First-principles data

orthorhombic BN₄Sc₃ (space group Imm2) was studied in DFT (PBEsol), where its unit cell volume equals 193.8 Å³, its number of atoms in the cell equals 16 and its volume per atom equals 12.11 Å³. Within DFT (r2SCAN), cubic CoMnRh₂ (space group Fm-3m) is found to have a unit cell volume (16 atoms) of 214.4 Å³.